formula	symmetry	method	remark	result
rhombohedral HgCdTeSe	R3m	r2SCAN+rVV10	-	mass per unit volume 6.83 g cm⁻³; energy relative to competing phases 41 meV per atom; cohesive energy 2.22 eV/atom
ScSb on 4H-SiC(000-1)	-	r2SCAN with HSE06 band edges	this method failed its lab check	electron Schottky barrier 2.08 eV; hole Schottky barrier 1.06 eV
monoclinic FrCoVF₆	C2/m	r2SCAN+U	-	effective density of states at the valence band edge at 300 K 5.3e+20 cm^-3; spacing between the uppermost valence band and the next one of like spin 0.16 eV; depth of the opposite-spin valence-band top below the VBM 1.20 eV
Sr2CaPt	Cmcm	r2SCAN+rVV10	-	interband contribution to ε2 at 3 eV 3.9; interband contribution to ε2 at 5 eV 3.7